First-principles data

When trigonal HfS2 (0001) covered by cubic LaCd (111) is calculated with r²SCAN+rVV10, the shortest distance across is 2.72 Å and the interface dipole is -2.69 eV.

We ran r²SCAN+rVV10 on Bi4Mg5Ba (P-3m1, no. 164) (T = 300 K) and found that its cubic forces at classical thermal displacements percent of harmonic is 24, its four phonon percent of heat carrying phonons scattering is 14 and its tunnelling percent of conductivity is 11.

When IrMn3 (P63/mmc, no. 194) is calculated with r2SCAN, the sizes of spin moments (with spin-orbit coupling, Mn) is 3.73 μB, the sizes of spin moments (with spin-orbit coupling, Ir) is 0.15 μB and the net spin moment (with spin-orbit coupling) is 3.98 μB per formula unit.

When SnAuTi4C2 (P-6m2, no. 187) is calculated with r2SCAN, the wavelength (dip in reflectance) is 480 nm and the reflectance (dip in reflectance) is 45 %.

We ran r2SCAN on SrNi2Sn2 (Fddd) and found that its width of hyperbolic range is 0.00 eV and its mean interband ε2 from 800 to 2500 nm is 33.

We ran r²SCAN+rVV10 on Pt3Ba8As (R-3m, no. 166) and found that its shear modulus is 6.0 GPa, its Young's modulus is 15.9 GPa, its Poisson ratio is 0.33, its density is 5.25 g/cm³, its hydrostatic bulk modulus is 14.7 GPa and its universal anisotropy index is 1.5.

We ran r2SCAN on Al10CdO16 (R3m, no. 160) and found that its density is 4.11 g/cm³, its energy above competing phases is 49 meV/atom and its cohesive energy is 6.16 eV/atom.

When MnCo5O12 (C2/m, no. 12) is calculated with r²SCAN+U+rVV10, the nearest neighbours (Co–O) is 1.86 Å and the nearest neighbours (Mn–O) is 1.89 Å.